DFT results

* NiCu2Zn in I-4m2, no. 119: DFT-r2SCAN magnetic moment 0.00 μB per formula unit
* CsAc(CO3)2 in C2/c, no. 15: DFT-r2SCAN magnetic moment 0.00 μB per formula unit